With r2SCAN+rVV10, we obtain for Ca2MgO2Br2 (I4/mmm, no. 139) a magnetic moment per formula unit of 0.00 μB.

With r²SCAN, we obtain for Sr2Pd3As3 (Immm) a magnetic moment per formula unit of 0.00 μB.

Calculations on BiSbSe2S2 (Cmc21, no. 36) with vdW-DF-cx yield a magnetic moment per formula unit of 0.00 μB.

Calculations on Hf2O3(CO2)3(CO3) (P21/c, no. 14) with r2SCAN+rVV10 yield a magnetic moment per formula unit of 0.00 μB.

With r2SCAN+rVV10, we obtain for Sc5Sn2Bi2 (Cmce, no. 64) a magnetic moment per formula unit of 1.10 μB.

Calculations on BaRhSbO6 (P312, no. 149) with HSE (remark: other calculations of this phase find no net moment) yield a magnetic moment per formula unit of 2.00 μB.

Calculations on Ti2AgGa (I4/mmm, no. 139) with optB86b-vdW yield a magnetic moment per formula unit of 0.00 μB.

With r2SCAN+rVV10, we obtain for KZn(HPO4)(H2PO4)·H2O (P-1, no. 2) a magnetic moment per formula unit of 0.00 μB.

With HSE06+D3, we obtain for SrAlSiH (P-3m1) a magnetic moment per formula unit of 0.00 μB.

Calculations on CaCu6HgW8O32 (C2, no. 5) with r2SCAN+U (remark: the magnetic order is undecided) yield a magnetic moment per formula unit of 2.00 μB.

With r²SCAN, we obtain for BaAcZrNbON4 (P4mm) a magnetic moment per formula unit of 0.00 μB.

Calculations on Y2O (I41/amd, no. 141) with r²SCAN yield a magnetic moment per formula unit of 0.00 μB.

With r²SCAN, we obtain for ErCoH6 (R-3m, no. 166) (remark: 4f moments left out) a magnetic moment per formula unit of 0.00 μB.

With r²SCAN, we obtain for MgFe5As3 (P4/nmm, no. 129) (remark: the magnetic order is undecided) a magnetic moment per formula unit of 0.00 μB.

With r²SCAN, we obtain for Tl2OsCl3Br3 (Fmm2, no. 42) (remark: another spin order may be lower) a magnetic moment per formula unit of 2.00 μB.

Calculations on TiAu2 (I4/mmm, no. 139) with GGA-PBE yield a magnetic moment per formula unit of 0.32 μB.